Computed values

- Rh2MnLu (Fm-3m): r²SCAN unit cell volume 260.0 Å³, number of atoms in the cell 16
- Hf2S5 (Pmma): r²SCAN+rVV10 unit cell volume (Z = 6) 905.1 Å³
- ZnCd5S4Te2 (P3m1): HISS unit cell volume 325.5 Å³, number of formula units Z 1
- In2Ag2STe3 (C2): r²SCAN unit cell volume 502.9 Å³, number of atoms in the cell 16